crystal; method; remark; result
Pnna GeAsSe(001) with a Pa-3 MgTe2(100) overlayer; r2SCAN+rVV10 with HSE06 band edges; -; "hole barrier from MgTe2 into GeAsSe 0.570 eV; electron barrier from GeAsSe into MgTe2 0.0355 eV"
I-42d MgSiAs2(001) on P-4m2 AlInAs2(001) [zincblende (100)], fit 2; r2SCAN+rVV10 with HSE06 band edges; not checked against measurements; "hole barrier from MgSiAs2 into AlInAs2 -0.17 eV; electron barrier from AlInAs2 into MgSiAs2 0.18 eV"
P-4m2 AlGaAs2(100) [zincblende (110)] with a F-43m BeTe(110) overlayer, coincidence cell 3; r2SCAN+rVV10 with HSE06 band edges; this method missed its lab check; "hole barrier from BeTe into AlGaAs2 -0.13 eV; electron barrier from AlGaAs2 into BeTe 0.50 eV"
R3m BaTiO3(11-20) with a P2_1/m In6S7(100) overlayer; r2SCAN+rVV10 with HSE06 band edges; -; "hole barrier from In6S7 into BaTiO3 3.13 eV; electron barrier from BaTiO3 into In6S7 0.164 eV"
P-4m2 Si3Ge(110) [diamond structure (100)] on P42/mnm SnO2(100); r2SCAN+rVV10 with HSE06 band edges; -; "hole barrier from Si3Ge into SnO2 3.10 eV; electron barrier from SnO2 into Si3Ge 1.07 eV"
Fd-3m Si(110) with a P4_2/mnm MgF2(110) overlayer; r2SCAN+rVV10 with HSE06 band edges; -; "hole barrier from MgF2 into Si -6.03 eV; electron barrier from Si into MgF2 2.49 eV"
P2_1/m Bi2In4S9(001) with an Amm2 BaTiO3(010) overlayer; r2SCAN+rVV10 with HSE06 band edges; -; hole barrier from BaTiO3 into Bi2In4S9 -1.77 eV
I4mm BaSrTi2O6(100) [perovskite (110)] with a P-4m2 InGaSb2(100) [zincblende (110)] overlayer; r2SCAN+rVV10 with HSE06 band edges; -; "hole barrier from InGaSb2 into BaSrTi2O6 3.27 eV; electron barrier from BaSrTi2O6 into InGaSb2 0.08 eV"
P6_3/mmc MoTe2(0001) with a P6_3mc CdBr2(0001) [4H polytype] overlayer; r2SCAN+rVV10 with HSE06 band edges; -; "hole barrier from CdBr2 into MoTe2 -2.74 eV; electron barrier from MoTe2 into CdBr2 -0.0632 eV"
P-4m2 AlInAs2(001) [zincblende (100)] with an I4/mmm Sr3Ti2O7(001) overlayer; r2SCAN+rVV10 with HSE06 band edges; -; "hole barrier from Sr3Ti2O7 into AlInAs2 -2.60 eV; electron barrier from AlInAs2 into Sr3Ti2O7 -0.54 eV"
P-4m2 CdZnTe2(001) [zincblende (100)] with an I-42d ZnSnSb2(100) overlayer, coincidence cell 3; HSE06; not checked against measurements; "hole barrier from ZnSnSb2 into CdZnTe2 0.57 eV; electron barrier from CdZnTe2 into ZnSnSb2 -0.60 eV"
P4_2/nmc ZrO2(001) with a P4mm PbTiO3(100) overlayer; r2SCAN+rVV10 with HSE06 band edges; -; "hole barrier from PbTiO3 into ZrO2 1.92 eV; electron barrier from ZrO2 into PbTiO3 -0.91 eV"
P4/nmm Ba2OTe(001) with a Pbca PdS2(001) overlayer; r2SCAN+rVV10 with HSE06 band edges; -; "hole barrier from PdS2 into Ba2OTe -0.22 eV; electron barrier from Ba2OTe into PdS2 -1.73 eV"
P-3m1 MgBe2N2(0001) with a Fd-3m Mg2GeO4(111) overlayer; r2SCAN+rVV10 with HSE06 band edges; -; "hole barrier from Mg2GeO4 into MgBe2N2 -2.85 eV; electron barrier from MgBe2N2 into Mg2GeO4 -3.03 eV"
Pm-3m BaSnO3(100) with a F-43m ZnTe(110) overlayer; r2SCAN+rVV10 with HSE06 band edges; -; "hole barrier from ZnTe into BaSnO3 2.53 eV; electron barrier from BaSnO3 into ZnTe 1.98 eV"
Cmc2_1 Cs2S3(110) with a Fm-3m CaF2(111) overlayer; r2SCAN+rVV10 with HSE06 band edges; -; "hole barrier from CaF2 into Cs2S3 -5.28 eV; electron barrier from Cs2S3 into CaF2 1.80 eV"
Pmn21 Cu2HgSiSe4(010) on I-42d CuGaSe2(101); r2SCAN+rVV10 with HSE06 band edges; -; "hole barrier from Cu2HgSiSe4 into CuGaSe2 -0.396 eV; electron barrier from CuGaSe2 into Cu2HgSiSe4 -0.720 eV"
Fm-3m LiCl(100) with a Pnma CaMnO3(010) overlayer; r2SCAN+rVV10 with HSE06 band edges; -; "hole barrier from CaMnO3 into LiCl -0.291 eV; electron barrier from LiCl into CaMnO3 -6.27 eV"
R-3m RbErS2(10-14) on Pm-3m BaSnO3(110); r2SCAN+rVV10 with HSE06 band edges; 4f levels left out; "hole barrier from RbErS2 into BaSnO3 2.29 eV; electron barrier from BaSnO3 into RbErS2 2.87 eV"
I-42d ZnSnSb2(110) on P-4m2 HgCdTe2(112) [zincblende (110)], fit 4; r2SCAN+rVV10 with dielectric-dependent hybrid r2SCAN band edges; not checked against measurements; "hole barrier from ZnSnSb2 into HgCdTe2 0.47 eV; electron barrier from HgCdTe2 into ZnSnSb2 0.29 eV"
P-4m2 Si3Ge(112) [diamond structure (110)] with a P31c Si3N4(10-10) overlayer; r2SCAN+rVV10 with HSE06 band edges; -; "hole barrier from Si3N4 into Si3Ge -1.71 eV; electron barrier from Si3Ge into Si3N4 3.61 eV"
Fm-3m NaF(100) with a F-43m GaP(110) overlayer; r2SCAN+rVV10 with HSE06 band edges; -; "hole barrier from GaP into NaF 4.48 eV; electron barrier from NaF into GaP -2.15 eV"
Pm-3m PbTiO3(100) on Fm-3m NaCl(100); r2SCAN+rVV10 with HSE06 band edges; -; "hole barrier from PbTiO3 into NaCl 0.905 eV; electron barrier from NaCl into PbTiO3 -3.07 eV"
Pca2_1 CoAsS(010) with a Fm-3m CaS(100) overlayer; r2SCAN+rVV10 with HSE06 band edges; -; "hole barrier from CaS into CoAsS -0.0996 eV; electron barrier from CoAsS into CaS 1.51 eV"